Formula; Symmetry; Functional; Mean Bader basin volume (Sc) [Å³]; Mean Bader basin volume (Mn) [Å³]; Mean Bader basin volume (Ni) [Å³]; Mean Bader basin volume (Ga) [Å³]
orthorhombic Sc2MnNiGa4; Amm2; r2SCAN; 11.6; 15.3; 16.1; 18.5